Calculated properties

BaMg2Au4Zn [R-3m], Al substituting for Mg, 12.5% Al | vdW-DF3-opt2 | near-Fermi-level density of states (DOS, window half-width ≈ 0.4 eV) 0.388 states/eV per atom
NbS₄Se₄W₃ [P6̄m2, No. 187], neutral S vacancy (VS) (next to 3 W), simulation box of 36 atoms | r²SCAN+rVV10 | near-Fermi-level density of states (DOS, window half-width ≈ 0.4 eV) 0.260 states/eV per atom